Simulation summary

copper metaborate (Pccn) by r2SCAN -> B$_{0}$ 151 GPa
Ir$_{2}$PdGa$_{3}$ (P4/mmm), sheared by +4.5% between the [100] and [001] axes by MN12-SX -> DOS near E$_{F}$ (about ±0.2 eV) 0.176 states/eV per atom
MgZnS2 (I-42d), at 300 K by r2SCAN -> frequency at which the normalised accumulated lattice thermal conductivity for 100 nm crystallites reaches 50% 71 cm-1, frequency at which the normalised accumulated lattice thermal conductivity for 100 nm crystallites reaches 90% 158 cm-1
ordered HgSe$_{0.5}$S$_{0.5}$ (P$\bar{4}$m2), (001) surface by r2SCAN -> E$_{surf}$ 0.16 J/m²
LiCuGa$_{2}$Se$_{4}$ (I$\bar{4}$2m), uniaxial [100] strain of -0.5% by r2SCAN -> cell volume per atom 22.3 A^3/atom
NaGdTe$_{2}$ (R$\bar{3}$m) by r2SCAN+SOC -> μ$_{orb}$ of Gd (spins ∥ [123]) 0.022 μ_B, orbital moment per Gd atom (M ∥ a) 0.020 μ_B
Cu$_{2}$In (Cmcm) by HSE06 -> calculated band gap 0.00 eV
In2Te5(I) (Cc) by r2SCAN+SOC (remark: The undoped crystal's own electrons and holes change the coefficient by 10 μV/K or more up to 10¹⁸ per cm³ at 900 K, and the second set's often at heavier doping and lower temperature too. Those values hang on the gap, and on giving electrons and holes the same relaxation time. r2SCAN usually makes a gap too narrow. HSE06 gives these bands a gap of 1.22 eV) -> S (undoped, highest-σ direction, 600 K) -307 μV K⁻¹, S (undoped, highest-σ direction, 900 K) -238 μV K⁻¹, zero-doping Seebeck coefficient at 600 K in the third most conductive principal direction -245 μV K⁻¹, zero-doping Seebeck coefficient at 900 K in the third most conductive principal direction -230 μV K⁻¹
K$_{2}$LiAlH$_{6}$ (R$\bar{3}$m), barium substituting for potassium (BaK), 6c position, (x, y, z) = (0, 0, 0.13) by r2SCAN with HSE06 band edges -> (1+/0) donor level above the valence band 3.59 eV, (1+/0) donor level below the conduction band 0.10 eV
cubic SmAu2In (Fm-3m), Au-197 Moessbauer spectrometry by r2SCAN -> Au quadrupole splitting 0.00 mm/s
Ba$_{3}$Pt$_{2}$In$_{9}$ (Immm) by r2SCAN -> CIE L* 80, a* 1, yellowness (b*) 2, C*$_{ab}$ 2
Nd2MgTiO6 (P21/c) by r2SCAN -> heat of formation -3.52 eV per atom
Ti$_{3}$Rh$_{5}$ (Pbam), temperature: 300 K by r2SCAN -> cutoff frequency for 50% of the phonon heat transport 76 cm-1, cutoff frequency for 90% of the phonon heat transport 170 cm-1
CaNiSn$_{2}$Ge (I4mm) by PBEsol -> electron-phonon resistivity at 300 K 23.6 μΩ-cm
Gd$_{x}$Bi$_{1-x}$VO$_{4}$ (x = 0.75) (I4$_{1}$/amd), statistically disordered mixed crystal by r2SCAN -> alloy mixing energy E$_{mix}$ 0.9 meV atom⁻¹, interaction parameter of mixing Ω$_{mix}$ 0.030 eV per shared site, net spin magnetization 0.00 μB per atom, D$_{calc}$ 5.68 g/cm3, relative volume deviation from Vegard's law 0.0 %
Zr$_{4}$MnCu (P4/mcc) by r2SCAN -> maximum local magnetic moment 3.07 μ_B, magnetic polarization J 0.00 T, unsigned degree of spin polarisation at E$_{F}$ 0.00 %, lowest energy among non-FM spin configurations, referenced to FM -116 meV per magnetic atom